Task: estimate the r2SCAN shifted to the HSE06 gap+SOC result for Ca$_6$Bi$_3$As (space group P2$_1$/c, monoclinic).
Answer: computed onset above band gap 0.27 eV, onset of direct absorption at 10 per μm 1.54 eV, direct absorption at 589 nm 29 per μm and efficiency of an ideal solar cell 0.5 μm thick by direct absorption 21.8 %

Q: What does r2SCAN shifted to the HSE06 gap give for LaPr$_2$N$_3$ (space group Immm, orthorhombic) (remark: 4f levels left out)?
A: The computed onset above band gap is 0.00 eV, the onset of direct absorption at 10 per μm is 0.78 eV, the direct absorption at 589 nm is 22 per μm and the efficiency of an ideal solar cell 0.5 μm thick by direct absorption is 22.5 %.

Q: What does r2SCAN+rVV10 shifted to the HSE06 gap give for HgSb$_2$Se$_2$Cl$_2$ (space group C2/m, monoclinic)?
A: The computed onset above band gap is 0.12 eV, the onset of direct absorption at 10 per μm is 1.77 eV, the direct absorption at 589 nm is 20 per μm and the efficiency of an ideal solar cell 0.5 μm thick by direct absorption is 28.6 %.

Q: What does r2SCAN shifted to the HSE06 gap give for KSnH3 (space group P21/m)?
A: The computed onset above band gap is 0.05 eV, the onset of direct absorption at 10 per μm is 3.00 eV, the direct absorption at 589 nm is 0.00 per μm and the efficiency of an ideal solar cell 0.5 μm thick by direct absorption is 9.1 %.

Task: estimate the r2SCAN shifted to the HSE06 gap+SOC result for SrCaBiI (space group R$\bar{3}$m, rhombohedral).
Answer: computed onset above band gap 0.19 eV, onset of direct absorption at 10 per μm 2.43 eV, direct absorption at 589 nm 0.00 per μm and efficiency of an ideal solar cell 0.5 μm thick by direct absorption 16.6 %

Q: What does r2SCAN+rVV10 shifted to the HSE06 gap give for RbIn$_2$PuI$_6$ (space group R3, rhombohedral)?
A: The computed onset above band gap is 0.23 eV, the onset of direct absorption at 10 per μm is 4.11 eV, the direct absorption at 589 nm is 1.2 per μm and the efficiency of an ideal solar cell 0.5 μm thick by direct absorption is 15.1 %.

Task: estimate the r2SCAN shifted to the HSE06 gap result for CeGaSe$_2$ (space group P2$_1$/m, monoclinic).
Answer: computed onset above band gap 0.29 eV, onset of direct absorption at 10 per μm 2.96 eV, direct absorption at 589 nm 0.00 per μm and efficiency of an ideal solar cell 0.5 μm thick by direct absorption 10.7 %

Q: What does r2SCAN+rVV10 shifted to the HSE06 gap give for LiAg₂UCl₈ (space group P2/m, No. 10)?
A: The computed onset above band gap is 0.00 eV, the onset of direct absorption at 10 per μm is 2.00 eV, the direct absorption at 589 nm is 9.8 per μm and the efficiency of an ideal solar cell 0.5 μm thick by direct absorption is 26.9 %.

Q: What does r2SCAN+rVV10 shifted to the HSE06 gap give for K₂CePd₃S₆ (space group Fmmm, No. 69)?
A: The computed onset above band gap is 0.13 eV, the onset of direct absorption at 10 per μm is 2.04 eV, the direct absorption at 589 nm is 14 per μm and the efficiency of an ideal solar cell 0.5 μm thick by direct absorption is 24.0 %.

Task: estimate the r2SCAN shifted to the HSE06 gap result for Na$_2$BiInS$_4$ (space group P2/m, monoclinic).
Answer: computed onset above band gap 0.85 eV, onset of direct absorption at 10 per μm 3.18 eV, direct absorption at 589 nm 0.00 per μm and efficiency of an ideal solar cell 0.5 μm thick by direct absorption 5.1 %

Task: estimate the r2SCAN shifted to the HSE06 gap result for TlCoNbS$_3$ (space group P2$_1$/m, monoclinic).
Answer: computed onset above band gap 0.14 eV, onset of direct absorption at 10 per μm 1.06 eV, direct absorption at 589 nm 19 per μm and efficiency of an ideal solar cell 0.5 μm thick by direct absorption 25.7 %

Q: What does r2SCAN+rVV10 shifted to the HSE06 gap give for K$_2$Sb$_2$TeS$_3$ (space group P1, triclinic)?
A: The computed onset above band gap is 0.16 eV and the onset of direct absorption at 10 per μm is 1.96 eV.